Simulation summary

Within r2SCAN+D3(BJ), triclinic Nb2O2IBr3 (P1) is found to have an average bond length from I to its 2 closest atoms of 2.865 angstrom.